Simulation summary

Compound	Symmetry	Case	Functional	Remark	Result	experiment
HgCd3Te4	I-42m	-	DFT-r2SCAN	-	lowest optical phonon frequency at Γ (imaginary shown as negative) 27.82 cm^-1; average linear CTE at 300 K 5.756 ppm/K; overall Grueneisen parameter (T = 300 K) 0.609; Cp at 300 K 195.92 J/(mol K); entropy at 298.15 K 395.28 J/(mol K)	-
Ca2NiZn7 intermetallic	No. 115	-	DFT-r2SCAN	-	formation energy relative to the convex hull 80 meV/atom; cohesive energy Ec 2.13 eV atom⁻¹; DOS at the Fermi level 0.47 per eV per atom; band value of the electronic specific heat coefficient 11.0 mJ/(mol K²); density 5.55 g/cm3	-
V2CSe2	No. 166	same cell size and shape as Nb2CSe2	PBEsol+DMFT	-	Sommerfeld constant 5.505 mJ/(mol K²)	-
Y4GaN2S	P-6m2	-	DFT-r2SCAN	-	formation energy relative to the convex hull 119 meV/atom; cohesive energy Ec 5.61 eV atom⁻¹; DOS at the Fermi level 0.38 per eV per atom; band value of the electronic specific heat coefficient 7.12 mJ/(mol K²); density 5.35 g/cm3	-
Mn2Ni9Ga intermetallic	No. 123	-	DFT-r2SCAN	-	formation energy relative to the convex hull 3 meV/atom; cohesive energy Ec 4.49 eV atom⁻¹; DOS at the Fermi level 0.52 per eV per atom; band value of the electronic specific heat coefficient 14.6 mJ/(mol K²); density 8.80 g/cm3	-
NiPt3Ga intermetallic	No. 63	-	DFT-r2SCAN	-	formation energy relative to the convex hull 5 meV/atom; cohesive energy Ec 5.31 eV atom⁻¹; DOS at the Fermi level 0.57 per eV per atom; band value of the electronic specific heat coefficient 6.70 mJ/(mol K²); density 16.83 g/cm3; formation energy per atom including spin-orbit coupling -0.376 eV atom⁻¹	-
KGdFe2Ti4O12	P42mc	-	a learned potential, harmonic, on a structure that the potential relaxed and DFT didn't	-	upper edge divided by lower edge of the lowest-frequency gap in the phonon spectrum computed with a machine-learning force field (1 without a gap) 1; vibrational zero-point energy calculated with a machine learning force field 65.5 meV/atom; vibrational entropy at 298 K from a machine-learning potential 374 J/(mol K)	-
Nb2W4Si5	Ibam	-	DFT-r2SCAN	-	formation energy relative to the convex hull 56 meV/atom; cohesive energy Ec 6.51 eV atom⁻¹; DOS at the Fermi level 0.56 per eV per atom; band value of the electronic specific heat coefficient 14.6 mJ/(mol K²); density 10.95 g/cm3; formation energy per atom including spin-orbit coupling -0.308 eV atom⁻¹	-
4H-barium manganese trioxide (BaMnO3)	No. 194	-	r2SCAN+U	-	lattice vibrational entropy at 50 K 7.0 J/(mol K); lattice vibrational entropy at 100 K 25.5 J/(mol K); lattice vibrational entropy at 200 K 66.5 J/(mol K); lattice vibrational entropy at 298 K 101.5 J/(mol K); lattice vibrational entropy at 600 K 178.0 J/(mol K); lattice vibrational entropy at 1000 K 239.0 J/(mol K)	-
Ni8PdAu3 intermetallic	No. 187	-	PBEsol+DMFT	-	Sommerfeld constant 190.7 mJ/(mol K²)	-
calcium nickel oxide (CaNi2O5)	No. 59	-	PBEsol+DMFT	-	Sommerfeld constant 57.184 mJ/(mol K²)	-
Ca5La intermetallic	No. 38	-	DFT-r2SCAN	-	formation energy relative to the convex hull 22 meV/atom; cohesive energy Ec 2.37 eV atom⁻¹; DOS at the Fermi level 0.77 per eV per atom; band value of the electronic specific heat coefficient 10.92 mJ/(mol K²); density 2.22 g/cm3	-
amorphous Hf0.62Al0.22Si0.08Zr0.08O1.89	-	-	r2SCAN+rVV10	a learned potential made the glass	vibrational entropy at 300 K 2.20 k_B per atom; vibrational zero-point energy 75.1 meV/atom	-
lithium fluorosulfate (LiSO3F)	No. 12	-	r2SCAN+rVV10	-	lattice vibrational entropy at 50 K 15.6 J/(mol K); lattice vibrational entropy at 100 K 40.8 J/(mol K); lattice vibrational entropy at 200 K 82.8 J/(mol K); lattice vibrational entropy at 298 K 117.6 J/(mol K); lattice vibrational entropy at 600 K 197.4 J/(mol K); lattice vibrational entropy at 1000 K 266.4 J/(mol K)	-
VW intermetallic	No. 129	-	PBEsol+DMFT	-	Sommerfeld constant 4.788 mJ/(mol K²)	-
Ti5Sn3 intermetallic	No. 193	-	DFT-r2SCAN	-	lattice vibrational entropy at 50 K 21.6 J/(mol K); lattice vibrational entropy at 100 K 78.4 J/(mol K); lattice vibrational entropy at 200 K 180.0 J/(mol K); lattice vibrational entropy at 298 K 251.2 J/(mol K); lattice vibrational entropy at 600 K 385.6 J/(mol K); lattice vibrational entropy at 1000 K 486.4 J/(mol K)	-
Ag2PdIrF8	P-1	-	DFT-r2SCAN	-	isochoric molar heat capacity at 50 K 86 J/(mol K); isochoric molar heat capacity at 100 K 154 J/(mol K); isochoric molar heat capacity at 200 K 224 J/(mol K); isochoric molar heat capacity at 298 K 257 J/(mol K); isochoric molar heat capacity at 600 K 287 J/(mol K); isochoric molar heat capacity at 1000 K 295 J/(mol K)	-
calcium magnesium palladium germanide (CaMg2Pd2Ge2)	No. 166	-	DFT-r2SCAN	-	formation energy relative to the convex hull 75 meV/atom; cohesive energy Ec 3.66 eV atom⁻¹; DOS at the Fermi level 0.78 per eV per atom; band value of the electronic specific heat coefficient 12.88 mJ/(mol K²); density 5.47 g/cm3	-
sodium neptunium hafnium sulfide (Na2NpHfS4)	No. 10	-	DFT-r2SCAN	-	formation energy relative to the convex hull 59 meV/atom; cohesive energy Ec 4.85 eV atom⁻¹; DOS at the Fermi level 0.33 per eV per atom; band value of the electronic specific heat coefficient 6.24 mJ/(mol K²); density 5.68 g/cm3; formation energy per atom including spin-orbit coupling -1.738 eV atom⁻¹	-
FeC6H2O4N2·2H2O	No. 2	-	r2SCAN+rVV10	-	isochoric molar heat capacity at 50 K 40 J/(mol K); isochoric molar heat capacity at 100 K 97 J/(mol K); isochoric molar heat capacity at 200 K 178 J/(mol K); isochoric molar heat capacity at 298 K 239 J/(mol K); isochoric molar heat capacity at 600 K 361 J/(mol K); isochoric molar heat capacity at 1000 K 433 J/(mol K)	-
LaPd2VO6	P-1	-	PET-MAD, harmonic, at constant volume, on a structure that the potential relaxed and DFT didn't	-	MLIP harmonic CV(298 K) 193 J/(mol K)	-
LiCoC4O4	P-43m	-	DFT-r2SCAN	-	isochoric molar heat capacity at 50 K 63 J/(mol K); isochoric molar heat capacity at 100 K 91 J/(mol K); isochoric molar heat capacity at 200 K 138 J/(mol K); isochoric molar heat capacity at 298 K 169 J/(mol K); isochoric molar heat capacity at 600 K 208 J/(mol K); isochoric molar heat capacity at 1000 K 228 J/(mol K)	-
yttrium rhodium telluride (YRhTe)	No. 216	-	PET-OMAD-S (machine-learned potential)	-	lowest optical phonon frequency at Γ (imaginary shown as negative) 136.0 cm^-1; average linear CTE at 300 K 9.897 ppm/K; overall Grueneisen parameter (T = 300 K) 1.762; Cp at 300 K 73.17 J/(mol K); entropy at 298.15 K 112.05 J/(mol K)	-
NbNi3Au2 intermetallic	No. 65	-	DFT-r2SCAN	-	formation energy relative to the convex hull 94 meV/atom; cohesive energy Ec 4.63 eV atom⁻¹; DOS at the Fermi level 0.57 per eV per atom; band value of the electronic specific heat coefficient 7.98 mJ/(mol K²); density 13.21 g/cm3; formation energy per atom including spin-orbit coupling -0.119 eV atom⁻¹	-
rubidium silver bromide (RbAg3Br6)	No. 1	-	r2SCAN+rVV10	-	formation energy relative to the convex hull 47 meV/atom; cohesive energy Ec 2.58 eV atom⁻¹; DOS at the Fermi level 0.14 per eV per atom; band value of the electronic specific heat coefficient 3.4 mJ/(mol K²); density 5.04 g/cm3	-
lanthanum copper nickel oxide (LaCu3Ni4O12)	No. 204	-	r2SCAN+U	-	formation energy relative to the convex hull 25 meV/atom; DOS at the Fermi level 0.18 per eV per atom; band value of the electronic specific heat coefficient 8.4 mJ/(mol K²); density 6.58 g/cm3	-
Ti2NbB4	Immm	-	r2SCAN+DMFT at 600 K with a fixed double counting	-	magnetic-ion character at the poorer band edge in DMFT, set to 0 if gapless or if a wide band determines the gap 0.00 %; electronic heat capacity coefficient by DMFT 5.18 mJ/(mol K²)	-
Sc3MnAl3Si2	P-62m	-	DFT-r2SCAN	-	formation energy relative to the convex hull 0.0 meV/atom; cohesive energy Ec 4.58 eV atom⁻¹; DOS at the Fermi level 0.46 per eV per atom; band value of the electronic specific heat coefficient 9.72 mJ/(mol K²); density 3.54 g/cm3	-
TiTaMo2	F-43m	-	DFT-r2SCAN	-	lowest optical phonon frequency at Γ (imaginary shown as negative) 160.2 cm^-1; average linear CTE at 300 K 6.737 ppm/K; overall Grueneisen parameter (T = 300 K) 1.726; Cp at 300 K 97.68 J/(mol K); entropy at 298.15 K 129.36 J/(mol K)	-
B2 barium monoselenide (BaSe)	-	-	r2SCAN+rVV10	-	lattice vibrational entropy at 50 K 19.0 J/(mol K); lattice vibrational entropy at 100 K 44.6 J/(mol K); lattice vibrational entropy at 200 K 76.4 J/(mol K); lattice vibrational entropy at 298 K 95.8 J/(mol K); lattice vibrational entropy at 600 K 130.2 J/(mol K); lattice vibrational entropy at 1000 K 155.6 J/(mol K)	BaSe (Fm-3m): standard entropy = 89.6 J/(mol K) (298 K)
Nb2W3Mo6 intermetallic	No. 12	-	DFT-r2SCAN	-	formation energy relative to the convex hull 42 meV/atom; cohesive energy Ec 6.45 eV atom⁻¹; DOS at the Fermi level 0.48 per eV per atom; band value of the electronic specific heat coefficient 12.3 mJ/(mol K²); density 12.33 g/cm3; formation energy per atom including spin-orbit coupling -0.033 eV atom⁻¹	-
V2Te3Se	No. 12	-	r2SCAN+rVV10	-	formation energy relative to the convex hull 80 meV/atom; cohesive energy Ec 3.92 eV atom⁻¹; DOS at the Fermi level 0.48 per eV per atom; band value of the electronic specific heat coefficient 6.72 mJ/(mol K²); density 6.39 g/cm3; formation energy per atom including spin-orbit coupling -0.568 eV atom⁻¹	-